Calculated properties

Formula, Space group, Case, Theory, E_vac − E_CBM [eV]
Ba3CaSn2, Ibam, "(110) surface, ending in half a plane of Ba over Ba, from the bulk band edges", HSE06, 1.70
B2PAs(110) surface, "I-42d, no. 122", 11.5 Å thick, PBEsol+D3(BJ), 5.04